{"formula": "monoclinic FeKP₂O₇", "sg": "No. 14", "xc": "r²SCAN+U shifted to the HSE06 gap", "refractive index n (λ → ∞)": 1.67, "optical dielectric constant": 2.78, "refractive index n (λ = 589 nm)": 1.70, "static electronic birefringence": 0.031, "Δn(589 nm)": 0.039, "constringence": 28}
{"formula": "tetragonal AlCuSiSe₄", "sg": "No. 82", "xc": "r2SCAN", "wavenumber of the lowest-lying optical phonon at the Brillouin zone centre (negative if imaginary) [cm⁻¹]": 73.72, "directionally averaged lattice thermal conductivity κL at 300 K [W m-1 K-1]": 6.104, "basal-plane (⊥ c) lattice thermal conductivity at T = 300 K [W m-1 K-1]": 5.441, "κL,c(300 K) [W m-1 K-1]": 7.431, "mean phonon thermal conductivity κph at 300 K, excluding phonon-isotope scattering [W m-1 K-1]": 6.205}